Computed values

- Rh2CdMg3 (space group Cmmm): DFT-PBEsol lowest optical phonon at the zone centre (negative if imaginary) 58.68 cm⁻¹
- Au1 Ru5 Y6 (space group Immm, orthorhombic): DFT (r2SCAN) shear modulus 48.1 GPa, Young's modulus 127 GPa, Poisson ratio 0.32, density 8.53 g/cm³, hydrostatic bulk modulus 115 GPa, universal anisotropy index 0.17